Simulation summary

formula; theory; remark; base-10 logarithm of the doping limit per cm³
BAs, doped with 10^19.05 cm⁻³ Be, grown at 900 °C with anion share 1 and 10^0 bar of hydrogen; VASP (PBEsol); in holes, at the solubility limit; 19.87
germanium containing 10^20.07 aluminum atoms per cm³ and grown at 850 °C; VASP (PBEsol); in holes, at the solubility limit; 20.77